First-principles data

GeO2 in C2, No. 5 by r2SCAN => electron DOS effective mass 0.49 m_e, NC (300 K) 8.5e+18 cm^-3, gap to the next-higher conduction band 1.68 eV, hole effective mass 5.6 m_e, valence-band density-of-states effective mass 6.7 m_e, effective DOS Nv (T = 300 K) 4.3e+20 cm^-3
HoFeO3 in Pnma by r2SCAN+U => electron DOS effective mass 3.3 m_e, NC (300 K) 1.5e+20 cm^-3, E(next same-spin CB) − E(lowest CB) 0.01 eV, hole effective mass 3.0 m_e, valence-band density-of-states effective mass 3.9 m_e, effective DOS Nv (T = 300 K) 1.9e+20 cm^-3